BaLa2PdO5 (P4/mbm), N_O defect, on the crystallographic 8k site with (x, y, z) = (0.36, 0.86, 0.24) / HSE06 / trap level E_t − E_v (+/0): 1.08 eV / trap depth E_c − E_t (+/0): 3.19 eV / trap level E_t − E_v (0/-): 1.68 eV / trap depth E_c − E_t (0/-): 2.60 eV
a-(Nb2O5)0.439(SiO2)0.561 / r²SCAN+rVV10 (remark: a learned potential made the glass; the cells have voids) / Cahill–Pohl κ_min at 300 K: 0.75 W/m-K / high-temperature k_min from the Cahill model: 0.80 W/m-K / longitudinal elastic wave speed: 4.17 km s⁻¹ / shear-wave velocity V_S: 2.46 km s⁻¹